Simulation summary

When Cu$_2$Pd$_2$Pt$_3$ (C2/m) is calculated with r²SCAN, the absorption of a small sphere in water (400 to 700 nm) is 15 μm²/μm³ and the absorption of a small sphere in water (700 to 1350 nm) is 2.6 μm²/μm³.
When AsIrTe (Pca2$_1$) is calculated with PET-MAD-S 1.6 (machine-learned potential), the formation energy is -0.51 eV per atom.
When K$_2$LiO$_4$P (C2/m) is calculated with r²SCAN, the electron density of states mass is 0.53 m_e, the effective density of conduction states at 300 K is 9.6e+18 per cm³, the distance to the next conduction band is 1.79 eV, the hole mass is 18 m_e, the hole density of states mass is 11 m_e and the effective density of valence states at 300 K is 8.9e+20 per cm³.
We ran r²SCAN with HSE06 band edges on a vacant O site in HfNa$_2$O$_7$Si$_2$ (P-1) (site 2i at 0.32 0.78 0.04, in the growth that favours it most) and found that its formation energy with Fermi level in mid gap is 0.95 eV.
When CuFeIn$_2$O$_5$ (P-6m2) is calculated with r²SCAN+U, the gain of the lowest order found, collinear or not, over the try's own is 13.2 meV per magnetic atom, the gain of a non-collinear order with the crystal held is 17.3 meV per magnetic atom, the angle between the nearest spins that lie on no one line is 120 °, the gain of a non-collinear order over the lowest collinear one is 13.2 meV per magnetic atom, the gain of a non-coplanar order over the lowest flat or collinear one is 0.0 meV per magnetic atom and the lead of the lowest order, collinear or not, over parallel spins is 207 meV per magnetic atom.
When CsLiNpBr5 (C2/c, monoclinic) is calculated with r²SCAN+U, the net magnetic moment is 0.00 μB per atom.
When Ti3NiSi3 (C2/m) is calculated with r²SCAN, the shear modulus is 83.3 GPa, the Young's modulus is 214 GPa, the Poisson ratio is 0.28, the density is 4.81 g/cm³, the hydrostatic bulk modulus is 165 GPa and the universal anisotropy index is 0.36.
When BaB2ZrS3O3 (P1) is calculated with GGA-PBEsol, the static dielectric constant is 12.2.
We ran r²SCAN+U on pyroxene CaCoGe$_2$O$_6$ and found that its elastic constant (C44) is 53.8 GPa, its elastic constant (C55) is 38.5 GPa, its elastic constant (C66) is 56.2 GPa, its elastic constant (C15) is 18.2 GPa, its elastic constant (C25) is 9.0 GPa and its elastic constant (C35) is 12.2 GPa.
We ran r²SCAN on GeRhZn$_2$ (P6$_3$/mmc) and found that its wavelength (dip in reflectance) is 670 nm and its reflectance (dip in reflectance) is 47 %.
We ran r²SCAN+rVV10 shifted to the HSE06 gap on Li2ThSnBr8 (P-1) and found that its onset of direct absorption at 1 per μm is 3.89 eV, its computed onset above band gap is 0.16 eV, its onset of direct absorption at 10 per μm is 3.94 eV, its direct absorption at 589 nm is 0.00 per μm and its efficiency of an ideal solar cell 0.5 μm thick by direct absorption is 0.1 %.
We ran r²SCAN+U on Ba3NiRu2O9 (P63/mmc) (at 600 K) and found that its frequency below which heat is carried (50%) is 59 cm-1 and its frequency below which heat is carried (90%) is 200 cm-1.
We ran r²SCAN on InSSc$_2$ (R3m) and found that its absorption of a small sphere in water (400 to 700 nm) is 20 μm²/μm³ and its absorption of a small sphere in water (700 to 1350 nm) is 6.6 μm²/μm³.
We ran r²SCAN on Ag substituting for Zn in rock-salt ZnO (Fm-3m) (1 in 16) and found that its computed widest gap near the Fermi level is 0.390 eV and its computed gap between filled and empty levels is 0.000 eV. Measurements on undoped ZnO (P63mc) find a band gap of 3.37 eV (300 K).
When AsFSrZn (P4/nmm) is calculated with r²SCAN with spin–orbit coupling (remark: The undoped crystal's own electrons and holes change the coefficient by 10 μV/K or more up to 10¹⁸ per cm³ at 900 K, and the second set's often at heavier doping and lower temperature too. Those values hang on the gap, and on giving electrons and holes the same relaxation time. r2SCAN usually makes a gap too narrow. HSE06 gives these bands a gap of 1.42 eV), the undoped Seebeck coefficient (a, 600 K) is -324 μV/K, the undoped Seebeck coefficient (a, 900 K) is -191 μV/K, the undoped Seebeck coefficient (c, 600 K) is -857 μV/K and the undoped Seebeck coefficient (c, 900 K) is -578 μV/K.
We ran r²SCAN on Ca$_3$Cu$_2$Ge$_3$ (Cmcm) and found that its permittivity at 633 nm (ε1) is 9.0 and its permittivity at 633 nm (ε2) is 19.
When Lu$_6$MoSb$_2$ (P-62m) is calculated with r²SCAN+rVV10, the plasma frequency is 1.11 eV, the rms Fermi velocity is 2.30 ×10⁵ m/s, the resistivity times mean free path is 101 ×10⁻¹⁶ Ω m², the lowest plasma frequency is 0.83 eV, the highest plasma frequency is 1.23 eV and the resistivity times mean free path along best axis is 82.8 ×10⁻¹⁶ Ω m².
We ran r²SCAN+rVV10 on NpSe$_4$Sr$_2$ (Pbam) and found that its distance to the next valence band of its spin is 0.08 eV.
We ran r²SCAN on La$_3$Ni$_8$Zn$_3$ (Immm) and found that its interband ε2 (3 eV) is 13 and its interband ε2 (5 eV) is 6.7.
When LiSiZr (P-6m2) is calculated with HSE, the lowest optical phonon at the zone centre (negative if imaginary) is 173.8 cm⁻¹.
When SbP2O7 (P21) is calculated with r²SCAN, the distance to the next valence band of its spin is 2.61 eV.
When NbPt3 (Pmmn) (at 600 K) is calculated with r²SCAN (remark: metallic, and in good metals electrons carry most of the heat; the lattice part leaves out scattering by electrons, so may be too high), the lattice thermal conductivity is 2.3 W/(m K), the isotopically pure lattice thermal conductivity is 2.3 W/(m K), the lattice thermal conductivity in 100 nm grains is 2.0 W/(m K), the lattice thermal diffusivity is 0.89 mm²/s, the isochoric heat capacity is 2.62 MJ/(m³ K) and the heat capacity weighted anharmonic linewidth percent of frequency is 2.5.
When Na3AlF6 (P21/c) is calculated with optB88-vdW, the formation energy is -3.36 eV per atom. In experiments on it, the formation enthalpy is -3297 kJ/mol, or -3.417 eV/atom (cryolite, monoclinic, 298 K).
When Ga$_2$InP$_2$Sb (Imm2) (+1.5% biaxial strain in the (010) plane) is calculated with GGA-PBEsol, the density of states within about 0.2 eV of the Fermi level is 0.019 states/eV per atom, the energy relative to the unstrained cell is 4.278 meV/atom and the mean in-plane stress, positive in tension is 1.939 GPa.